Simulation summary

Q: What does r2SCAN+U give for Li2AgPuCl8 (space group P-1)?
A: The ΔE_hull is 32 meV per atom and the crystal density is 3.54 g/cc.

Task: estimate the DFT (r2SCAN) result for barium neptunium fluoride (BaNpF6) (space group Fm-3m).
Answer: ΔE_hull 66 meV per atom, cohesive energy Ec 5.49 eV/atom, crystal density 3.74 g/cc and DFT+SOC formation energy -4.028 eV/atom

Q: What does r2SCAN+rVV10 give for intermetallic Ca3DyBi3 (space group Cc) (remark: 4f levels left out)?
A: The ΔE_hull is 0.0 meV per atom, the crystal density is 7.00 g/cc and the DFT+SOC formation energy is -1.073 eV/atom.

Q: What does r2SCAN+rVV10 give for RbCsTeSe (space group P3m1)?
A: The ΔE_hull is 37 meV per atom, the cohesive energy Ec is 2.78 eV/atom, the crystal density is 3.94 g/cc and the DFT+SOC formation energy is -1.074 eV/atom.